Computed values

- rhombohedral BaPd4O8 (R-3m), in the unit cell of BaNi4O8: GGA-PBEsol (remark: doubtful: a missing or small moment may come from starting with too little spin, or none) theoretical energy gap 0.00 eV
- orthorhombic ScIrSe3 (Pnma): HSE06 theoretical energy gap 0.98 eV
- Na4GaCl5 (C2/m), -2% biaxial strain in the (001) plane: HSE06 theoretical energy gap 4.60 eV
- triclinic C10H14O5 (P-1): HSE06 theoretical energy gap 4.53 eV
- triclinic Ac2UNpO8 (P-1): HSE06 theoretical energy gap 2.56 eV
- hexagonal calcium titanium oxide (P6_3/mmc): HSE06 theoretical energy gap 3.49 eV; vs experiment: CaTiO3 (Pnma): band gap = 3.6 eV (approximate)
- cubic MnIn12 (Im-3), 1 GPa: vdW-DF-cx theoretical energy gap 0.00 eV
- L12 ZrIr3 (Pm-3m): vdW-DF-C09 theoretical energy gap 0.00 eV
- cubic Ba2InPO6 (Fm-3m), (001) plane strained biaxially by +2.25%, remaining dimensions unchanged: r²SCAN theoretical energy gap 0.66 eV
- monoclinic KLiTiTe3 (P2_1/m): r2SCAN+rVV10 theoretical energy gap 0.12 eV
- orthorhombic LaAm3N4 (Cmmm): r²SCAN theoretical energy gap 0.00 eV
- monoclinic calcium tetrafluoroborate (C2/m): r2SCAN+rVV10 theoretical energy gap 8.73 eV